When orthorhombic ordered Ga0.2Al0.8Sb (space group Imm2, No. 44) is calculated with r2SCAN and r2SCAN+rVV10 (remark: signs depend on the cell's orientation), the r13 Pockels coefficient is -2.47 pm/V, the r51 Pockels coefficient is -2.43 pm/V, the r42 Pockels coefficient is 2.31 pm/V, the r23 Pockels coefficient is 2.30 pm/V and the r33 Pockels coefficient is -0.12 pm/V.
When monoclinic TlVO2(SO4)·3H2O (space group P21, No. 4) is calculated with DFT (r2SCAN) (remark: signs depend on the cell's orientation), the r22 Pockels coefficient is -6.13 pm/V, the r61 Pockels coefficient is -6.02 pm/V, the r32 Pockels coefficient is 4.06 pm/V, the r12 Pockels coefficient is -3.21 pm/V, the r43 Pockels coefficient is 3.03 pm/V and the r41 Pockels coefficient is 1.41 pm/V.
We ran DFT (r2SCAN) on orthorhombic lanthanum hafnium oxynitride (space group I212121, No. 24) (remark: signs depend on the cell's orientation) and found that its r52 Pockels coefficient is 5.10 pm/V, its r63 Pockels coefficient is 4.25 pm/V and its r41 Pockels coefficient is 2.03 pm/V.
When tetragonal ordered CdSn0.5Si0.5P2 (space group I-4, No. 82) is calculated with DFT (r2SCAN) (remark: signs depend on the cell's orientation), the r41 Pockels coefficient is -3.75 pm/V, the r63 Pockels coefficient is -3.66 pm/V, the r51 Pockels coefficient is 0.88 pm/V and the r13 Pockels coefficient is 0.78 pm/V.
When cubic VRhSn (space group F-43m, No. 216) is calculated with DFT (r2SCAN) (remark: signs depend on the cell's orientation), the r41 Pockels coefficient is -2.31 pm/V.
We ran DFT (r2SCAN) on tetragonal SrAgInF6 (space group P42nm, No. 102) (remark: signs depend on the cell's orientation) and found that its r13 Pockels coefficient is 0.41 pm/V, its r33 Pockels coefficient is -0.23 pm/V and its r51 Pockels coefficient is -0.05 pm/V.
When Ba2MgSbAs (space group Cmc21) is calculated with r2SCAN and r2SCAN+rVV10 (remark: signs depend on the cell's orientation), the r23 Pockels coefficient is 3.15 pm/V, the r42 Pockels coefficient is 2.39 pm/V, the r33 Pockels coefficient is -2.32 pm/V, the r13 Pockels coefficient is 0.96 pm/V and the r51 Pockels coefficient is 0.05 pm/V.
When Ag3SF (space group R3) is calculated with DFT (r2SCAN) (remark: signs depend on the cell's orientation), the r51 Pockels coefficient is 3.03 pm/V, the r13 Pockels coefficient is 2.69 pm/V, the r11 Pockels coefficient is -1.76 pm/V, the r22 Pockels coefficient is 1.38 pm/V, the r33 Pockels coefficient is -1.32 pm/V and the r41 Pockels coefficient is -0.32 pm/V.
We ran DFT (r2SCAN) on tetragonal Ag2Cu2TiS4 (space group I-42m, No. 121) (remark: signs depend on the cell's orientation) and found that its r63 Pockels coefficient is -2.30 pm/V and its r41 Pockels coefficient is -1.11 pm/V.
When SbSeS5 (space group P1) is calculated with r2SCAN and r2SCAN+rVV10 (remark: signs depend on the cell's orientation), the r32 Pockels coefficient is -3.37 pm/V, the r53 Pockels coefficient is 3.17 pm/V, the r41 Pockels coefficient is 2.91 pm/V, the r11 Pockels coefficient is 2.08 pm/V, the r21 Pockels coefficient is 2.00 pm/V and the r52 Pockels coefficient is 1.84 pm/V.
We ran DFT (r2SCAN) on monoclinic KYSiS4 (space group P21, No. 4) (remark: signs depend on the cell's orientation) and found that its r22 Pockels coefficient is -2.34 pm/V, its r32 Pockels coefficient is 0.88 pm/V, its r52 Pockels coefficient is -0.69 pm/V, its r12 Pockels coefficient is 0.60 pm/V, its r43 Pockels coefficient is 0.56 pm/V and its r61 Pockels coefficient is 0.26 pm/V.
When SrSi7P10 (space group P1) is calculated with DFT (r2SCAN) (remark: signs depend on the cell's orientation), the r52 Pockels coefficient is 0.75 pm/V, the r41 Pockels coefficient is 0.53 pm/V, the r53 Pockels coefficient is -0.40 pm/V, the r31 Pockels coefficient is 0.40 pm/V, the r21 Pockels coefficient is -0.33 pm/V and the r61 Pockels coefficient is 0.17 pm/V.
We ran DFT (r2SCAN) on rhombohedral MgInGaO4 (space group R3m, No. 160) (remark: signs depend on the cell's orientation) and found that its r33 Pockels coefficient is -2.33 pm/V, its r51 Pockels coefficient is 0.64 pm/V, its r22 Pockels coefficient is 0.25 pm/V and its r13 Pockels coefficient is -0.18 pm/V.
When rhombohedral ordered Sr0.5Ca0.5Se0.5S0.5 (space group R3m, No. 160) is calculated with r2SCAN and r2SCAN+rVV10 (remark: signs depend on the cell's orientation), the r33 Pockels coefficient is 0.18 pm/V, the r22 Pockels coefficient is 0.06 pm/V, the r13 Pockels coefficient is 0.04 pm/V and the r51 Pockels coefficient is 0.04 pm/V.
We ran DFT (r2SCAN) on α-cristobalite GeO2 (space group P41212) (remark: signs depend on the cell's orientation) and found that its r41 Pockels coefficient is 0.28 pm/V.
When zinc-blende indium(III) phosphide (space group F-43m, No. 216) is calculated with r2SCAN and r2SCAN+rVV10 (remark: signs depend on the cell's orientation), the r41 Pockels coefficient is -2.42 pm/V.
We ran r2SCAN and r2SCAN+rVV10 on trigonal Ca(SCN)2·4H2O (space group P3221, No. 154) (remark: signs depend on the cell's orientation) and found that its r11 Pockels coefficient is -0.61 pm/V and its r41 Pockels coefficient is -0.57 pm/V.
We ran r2SCAN and r2SCAN+rVV10 on hexagonal tungsten telluride (space group P-6m2, No. 187) (remark: signs depend on the cell's orientation) and found that its r22 Pockels coefficient is -0.12 pm/V.
We ran r2SCAN and r2SCAN+rVV10 on monoclinic Zr(H2PO4)(PO4)·2H2O (space group P21, No. 4) (remark: signs depend on the cell's orientation) and found that its r63 Pockels coefficient is -0.24 pm/V and its r41 Pockels coefficient is -0.04 pm/V.
When 10H-SiC (space group P3m1) is calculated with DFT (r2SCAN) (remark: signs depend on the cell's orientation), the r51 Pockels coefficient is 0.28 pm/V, the r13 Pockels coefficient is 0.27 pm/V and the r22 Pockels coefficient is 0.00 pm/V.
When monoclinic K2SmP2S7 (space group C2, No. 5) is calculated with r2SCAN and r2SCAN+rVV10 (remark: signs depend on the cell's orientation), the r22 Pockels coefficient is -1.17 pm/V, the r61 Pockels coefficient is 1.12 pm/V, the r41 Pockels coefficient is 0.78 pm/V, the r12 Pockels coefficient is 0.63 pm/V, the r52 Pockels coefficient is 0.44 pm/V and the r32 Pockels coefficient is -0.31 pm/V.
We ran DFT (r2SCAN) on tetragonal Zn2OS (space group I-42d, No. 122) (remark: signs depend on the cell's orientation) and found that its r41 Pockels coefficient is -0.59 pm/V and its r63 Pockels coefficient is -0.53 pm/V.